Calculated properties

DFT-r2SCAN gives Sc3ZrGe2C2 (P3m1) a Sc 3d partial density of states at the Fermi level per eV per Sc atom of 0.21, a Zr 4d partial density of states at the Fermi level per eV per Zr atom of 0.40, a Ge 4s partial density of states at the Fermi level per eV per Ge atom of 0.016, a Ge 4p partial density of states at the Fermi level per eV per Ge atom of 0.25 and a C 2p partial density of states at the Fermi level per eV per C atom of 0.027. DFT-r2SCAN gives iron platinum (Pmma) an unscreened intraband plasma energy of 6.24 eV, a lowest unscreened intraband plasma energy over electric-field directions of 6.00 eV, an absorptance averaged over the solar spectrum in the opaque limit of 38 %, a visible transmittance T_vis at a film thickness of 10 nm of 16 %, a bandwidth of hyperbolic dispersion of 0.00 eV and an average interband ε₂ between 800 and 2500 nm of 22.